Computed values

Al₂AgCuS₃Te [P1, triclinic] | DFT-r2SCAN | volume of the unit cell (Z = 1) 173.9 Å³
Nb₃ZrC₄ [R3̄m, rhombohedral] | DFT-r2SCAN | volume of the unit cell (hexagonal axes) 279.8 Å³ | number of formula units Z 3
BeHfSi [P6₃/mmc, hexagonal] | r²SCAN+rVV10 | volume of the unit cell 83.52 Å³ | number of formula units Z 2 | volume per atom 13.92 Å³
ordered Mg₀.₅Hg₀.₅S [R3̄m, rhombohedral] | DFT (LDA) | volume of the unit cell (hexagonal axes) 275.1 Å³ | number of atoms in the cell 12 | volume per atom 22.92 Å³